formula  symmetry  method  remark  result
Ba2CuO2(BO3)  C2/m, No. 12  r2SCAN  -  volume of the conventional unit cell 584.6 Å³; number of atoms in the cell 36
Zn4S3Se  P3m1, No. 156  PBE  -  volume of the conventional unit cell 335.1 Å³; number of formula units Z 2
beta-Y2NCl3  -  PET-OMAD-S (machine-learned potential)  -  volume of the conventional unit cell 531.3 Å³; number of atoms in the cell 24
Pb26HgS27  Fm-3m, No. 225  r²SCAN+rVV10  -  volume of the conventional unit cell 5631 Å³; number of formula units Z 4
ScAuAl  P-62c, No. 190  PBEsol  -  volume of the conventional unit cell 326.0 Å³; number of formula units Z 6
BiBr  C2/m  PBE  -  volume of the conventional unit cell (Z = 16) 1312 Å³
Mg2TeSe  P-6m2  PET-OMat-S (machine-learned potential)  -  volume of the conventional unit cell (4 atoms) 95.46 Å³
MoPt  Pmma, No. 51  PBEsol  -  volume of the conventional unit cell 59.50 Å³; number of formula units Z 2; volume per atom 14.87 Å³
CuTlTe2  P-4m2  rSCAN  -  volume of the conventional unit cell 125.4 Å³; number of formula units Z 1; volume per atom 31.36 Å³
TiNbGe2  Cmmm, No. 65  PBEsol  -  volume of the conventional unit cell 128.3 Å³; number of atoms in the cell 8
NiAl2  Fm-3m, No. 225  r2SCAN  -  volume of the conventional unit cell (12 atoms) 178.8 Å³
PtPbBiO6  P312  r²SCAN+rVV10  -  volume of the conventional unit cell (9 atoms) 123.2 Å³
Li8MgNi  P4mm  r2SCAN  -  volume of the conventional unit cell 767.2 Å³; number of atoms in the cell 40
Be8PbSn7As12P4  P1, No. 1  r²SCANh  -  volume of the conventional unit cell (Z = 1) 691.5 Å³; volume per atom 21.61 Å³
Cs2CdPbBr6  Fm-3m, No. 225  PBEsol  -  volume of the conventional unit cell (40 atoms) 1459 Å³
InAlO3  P63/mmc, No. 194  HSE06  -  volume of the conventional unit cell (Z = 2) 108.2 Å³
Y3MnAl3SiGe  P-6, No. 174  MS2  -  volume of the conventional unit cell 173.1 Å³; number of atoms in the cell 9
Ag5Al7  Amm2, No. 38  r2SCAN  -  volume of the conventional unit cell 393.6 Å³; number of atoms in the cell 24
Ba4Sr12LaAsS16  I4/m, No. 87  r²SCAN+rVV10  -  volume of the conventional unit cell (68 atoms) 1951 Å³
ZnBe2S3  Cc  r²SCAN+rVV10  -  volume of the conventional unit cell (24 atoms) 380.6 Å³; volume per atom 15.86 Å³
ZnMg3SeTe3  Pmm2, No. 25  PBEsol  -  volume of the conventional unit cell 241.0 Å³; number of formula units Z 1
MgCd2Hg3S6  P3m1, No. 156  r2SCAN  -  volume of the conventional unit cell 303.7 Å³; number of atoms in the cell 12; volume per atom 25.30 Å³
Ba2CoB2O6  C2/m, No. 12  PBEsol  not the ground state  volume of the conventional unit cell 268.7 Å³; number of formula units Z 2; volume per atom 12.21 Å³
ScZn3  Fm-3m, No. 225  r²SCAN+SOC  -  volume of the conventional unit cell 250.2 Å³; number of atoms in the cell 16
V4GaS8  F-43m  PBEsol  -  volume of the conventional unit cell 859.3 Å³; number of atoms in the cell 52
V2NbN3  P-6  PBEsol  -  volume of the conventional unit cell (6 atoms) 59.33 Å³
HfWTi2O8  Pmmm, No. 47  PBE  -  volume of the conventional unit cell 138.1 Å³; number of atoms in the cell 12; volume per atom 11.51 Å³
WO2  Fm-3m, No. 225  vdW-DF2  -  volume of the conventional unit cell (Z = 4) 129.0 Å³
C7H14INaO6  C2221, No. 20  r²SCAN+rVV10  -  volume of the conventional unit cell 1180 Å³; number of atoms in the cell 116
O3-NaCoO2  -  PET-MAD-S 1.6+D3(BJ) (machine-learned potential)  -  volume of the conventional unit cell (hexagonal axes) 109.8 Å³; number of atoms in the cell 12
CaRh3InGe  P-6m2, No. 187  HSE06  -  volume of the conventional unit cell 111.4 Å³; number of formula units Z 1
NaAgAu2Ti2O6  C2/m, No. 12  r2SCAN  -  volume of the conventional unit cell (24 atoms) 309.6 Å³